With PET-MAD-S 1.6+D3(BJ) (machine-learned potential), we obtain for As₃SbSe₈ (Cm, monoclinic) a unit cell volume (24 atoms) of 629.0 Å³.
Calculations on NbV5CoRh (Pmm2) with PET-OMat-S (machine-learned potential) yield a volume of the unit cell (Z = 1) of 110.3 Å³.